Computed values

| compound | symmetry | case | functional | remark | result |
|---|---|---|---|---|---|
| BaB₂Se₆ | Cmce | phosphorus incorporated on the selenium sublattice (P_Se), Wyckoff site 16g, x = 0.21, y = 0.19, z = 0.59, growth conditions minimizing the defect's E_form | r2SCAN with HSE06 band edges | - | formation energy with Fermi level at valence band top (charge +1) 1.12 eV; formation energy with Fermi level at valence band top (charge 0) 1.86 eV; formation energy with Fermi level at valence band top (charge -1) 3.00 eV |
| BaZrN₂ | P4/nmm | zirconium on the barium site (Zr_Ba), growth conditions most conducive to defect formation | r2SCAN with HSE06 band edges | further charges may be stable | formation energy with Fermi level at valence band top (charge +2) -1.49 eV; formation energy with Fermi level at valence band top (charge 0) 2.63 eV |
| scandium tellurate (Sc₂TeO₆) | P4₂/mnm | manganese incorporated on the scandium sublattice (Mn_Sc), growth conditions most conducive to defect formation | r2SCAN with HSE06 band edges | - | formation energy with Fermi level at valence band top (charge 0) 0.49 eV; formation energy with Fermi level at valence band top (charge -1) 3.00 eV; formation energy with Fermi level at valence band top (charge -2) 7.20 eV; formation energy with Fermi level at valence band top (charge -3) 11.04 eV; formation energy with Fermi level at valence band top (charge -4) 14.33 eV |
| indium gallium zinc oxide (ZnInGaO₄) | R3m | silver incorporated on the indium sublattice (Ag_In), growth conditions most conducive to defect formation | r2SCAN with HSE06 band edges | - | formation energy with Fermi level at valence band top (charge -1) 4.21 eV; formation energy with Fermi level at valence band top (charge -2) 7.13 eV |
| rutile stannic oxide | - | aluminum incorporated on the tin sublattice (Al_Sn), growth conditions most conducive to defect formation | r2SCAN with HSE06 band edges | further charges may be stable | formation energy with Fermi level at valence band top (charge +2) 2.48 eV; formation energy with Fermi level at valence band top (charge +1) 2.07 eV; formation energy with Fermi level at valence band top (charge 0) 2.07 eV; formation energy with Fermi level at valence band top (charge -1) 3.18 eV |
| Ag₆SiO₄(SeO₄) | I4₁/amd | hydrogen at an interstitial site (Hᵢ), chemical potentials set by the host's decomposition products | r2SCAN with HSE06 band edges | further charges may be stable | formation energy with Fermi level at valence band top (charge +1) 0.46 eV |
| K₅Na₃Mo₄O₁₆ | P1 | sodium on the potassium site (Na_K), under growth conditions most conducive to the defect, on the 1a site at (0, 0, 0) | r2SCAN with HSE06 band edges | further charges may be stable | formation energy with Fermi level at valence band top (charge 0) 0.14 eV |
| BaZn(BO₃)F | P6̄ | chlorine incorporated on the oxygen sublattice (Cl_O), growth conditions most conducive to defect formation | r2SCAN with HSE06 band edges | - | formation energy with Fermi level at valence band top (charge 0) 4.57 eV; formation energy with Fermi level at valence band top (charge -1) 9.43 eV |
| Ca₅MgTe₆ | C2/m | nitrogen incorporated on the tellurium sublattice (N_Te), Wyckoff 4i, x = 0.26, y = 0, z = 0.74, growth conditions giving the defect its lowest formation energy | r2SCAN+rVV10 with HSE06 band edges | - | formation energy with Fermi level at valence band top (charge +2) 3.37 eV; formation energy with Fermi level at valence band top (charge -1) 3.94 eV |
| yttrium oxytelluride (Y₂O₂Te) | I4/mmm | yttrium interstitial (Yᵢ), growth conditions most conducive to defect formation | r2SCAN with HSE06 band edges | further charges may be stable | formation energy with Fermi level at valence band top (charge +3) 1.81 eV; formation energy with Fermi level at valence band top (charge +2) 2.56 eV; formation energy with Fermi level at valence band top (charge +1) 4.01 eV |
| Ag₂HgGeTe₂Se₂ | C2 | vacancy on the selenium sublattice (V_Se), growth conditions most conducive to defect formation | r2SCAN+rVV10 with HSE06 band edges | further charges may be stable | formation energy with Fermi level at valence band top (charge 0) 0.92 eV |
| Sc₆TeO₁₂ | R3̄ | tellurium interstitial (Teᵢ), growth conditions most conducive to defect formation | r2SCAN with HSE06 band edges | further charges may be stable | formation energy with Fermi level at valence band top (charge +6) -7.70 eV; formation energy with Fermi level at valence band top (charge +2) 1.30 eV |
| BaMg₂Sb₂ | P3̄m1 | tellurium incorporated on the antimony sublattice (Te_Sb), growth conditions most conducive to defect formation | r2SCAN+rVV10 with HSE06 band edges | - | formation energy with Fermi level at valence band top (charge +1) -0.65 eV; formation energy with Fermi level at valence band top (charge 0) 0.70 eV |
| BaCu₂Se₂ | Pnma | arsenic incorporated on the selenium sublattice (As_Se), 4c position, (x, y, z) = (0.48, 0.25, 0.83), growth chemical potentials minimizing the defect's E_form | r2SCAN with HSE06 band edges | further charges may be stable | formation energy with Fermi level at valence band top (charge -1) 1.50 eV |
| InGaN₂ | Pmc2₁ | vacancy on the nitrogen sublattice (V_N), Wyckoff position 2b (0.5, 0.36, 0.14), chemical potentials fixed by the host's decomposition products | r2SCAN with HSE06 band edges | further charges may be stable | formation energy with Fermi level at valence band top (charge +1) -0.03 eV; formation energy with Fermi level at valence band top (charge 0) 1.54 eV |
| SrAu2S2 | I41/amd | Au vacancy, in the growth that favours it most | r2SCAN+rVV10 with HSE06 band edges | - | formation energy with Fermi level at valence band top (charge +1) 0.63 eV; formation energy with Fermi level at valence band top (charge -1) 1.51 eV |
| Sr₃CaHf₄O₁₂ | Pm | lanthanum incorporated on the strontium sublattice (La_Sr), under growth conditions most conducive to the defect, on the 1a site at (0.48, 0, 0.51) | r2SCAN with HSE06 band edges | further charges may be stable | formation energy with Fermi level at valence band top (charge +1) -4.81 eV |
| zirconium diphosphate (ZrP₂O₇) | Pnnm | nitrogen incorporated on the oxygen sublattice (N_O), 2c position, (x, y, z) = (0, 0.5, 0), growth chemical potentials minimizing the defect's E_form | r2SCAN with HSE06 band edges | The perfect crystal gains by a distortion that a defect or a carrier set off in another calculation, so it is probably unstable at 0 K, and these numbers are for the undistorted form | formation energy with Fermi level at valence band top (charge 0) 2.18 eV; formation energy with Fermi level at valence band top (charge -1) 4.39 eV |
| strontium disulfide (SrS₂) | I4/mcm | selenium incorporated on the sulfur sublattice (Se_S), growth conditions most conducive to defect formation | r2SCAN with HSE06 band edges | - | formation energy with Fermi level at valence band top (charge 0) 0.16 eV; formation energy with Fermi level at valence band top (charge -1) 2.12 eV; formation energy with Fermi level at valence band top (charge -2) 4.38 eV |
| RbSbS₂ | P1̄ | tellurium incorporated on the antimony sublattice (Te_Sb), Wyckoff 2i, x = 0.28, y = 0.99, z = 0.59, growth conditions giving the defect its lowest formation energy | r2SCAN+rVV10 with HSE06 band edges | further charges may be stable | formation energy with Fermi level at valence band top (charge +1) -0.87 eV; formation energy with Fermi level at valence band top (charge -1) 1.86 eV |
| Mg₂CdTe₃ | Cc | lithium incorporated on the magnesium sublattice (Li_Mg), under growth conditions most conducive to the defect, on the 4a site at (0.0, 0.25, 0.5) | r2SCAN+rVV10 with HSE06 band edges | further charges may be stable | formation energy with Fermi level at valence band top (charge 0) 1.04 eV; formation energy with Fermi level at valence band top (charge -1) 1.55 eV |
| Zn8Se7S | F-43m | Li on Zn's site, site 16e at 0.62 0.62 0.62, in the growth that favours it most | r2SCAN with HSE06 band edges | - | formation energy with Fermi level at valence band top (charge +1) 1.37 eV; formation energy with Fermi level at valence band top (charge 0) 1.00 eV; formation energy with Fermi level at valence band top (charge -1) 1.12 eV |
| emplectite (BiCuS₂) | - | vacancy on the sulfur sublattice (V_S), 4c position, (x, y, z) = (0.38, 0.25, 0.68), growth chemical potentials minimizing the defect's E_form | r2SCAN+rVV10 with HSE06 band edges | further charges may be stable | formation energy with Fermi level at valence band top (charge 0) 1.48 eV |
| MgZn3Se4 | I-42m | Zn on Se's site, in the growth that favours it most | r2SCAN with HSE06 band edges | - | formation energy with Fermi level at valence band top (charge +2) -0.13 eV; formation energy with Fermi level at valence band top (charge +1) 1.28 eV; formation energy with Fermi level at valence band top (charge 0) 2.89 eV; formation energy with Fermi level at valence band top (charge -1) 5.31 eV; formation energy with Fermi level at valence band top (charge -2) 8.37 eV |